Task: estimate the hybrid DFT (HSE06) result for KCuZrS3 (Cmcm).
Answer: unit cell volume (Z = 4) 522.7 Å³ and volume per atom 21.78 Å³

Q: What does DFT-PBEsol give for Y₅Ni₂ (C2/c)?
A: The unit cell volume (Z = 4) is 683.8 Å³.

Task: estimate the r2SCAN+D4 result for Cd2PCl (R3m).
Answer: volume of the unit cell (hexagonal axes, 12 atoms) 330.2 Å³ and volume per atom 27.52 Å³

Task: estimate the DFT (r2SCAN) result for BaLaCu₂Sn₂ (P3̄m1).
Answer: conventional cell volume (Z = 1) 164.0 Å³

Q: What does DFT (r2SCAN) give for ErGaO3 (P63cm)?
A: The volume of the conventional unit cell is 359.4 Å³ and the number of formula units Z is 6.

Task: estimate the DFT (r2SCAN) result for GeHfO₄ (P2₁/c).
Answer: volume of the unit cell (12 atoms) 130.4 Å³

Task: estimate the vdW-DF3-opt2 result for MgCu2 (Fd-3m).
Answer: conventional cell volume (24 atoms) 342.7 Å³

Q: What does hybrid DFT (HSE06) give for CoMg (Pm3̄m) (remark: doubtful)?
A: The volume of the unit cell (Z = 1) is 33.61 Å³.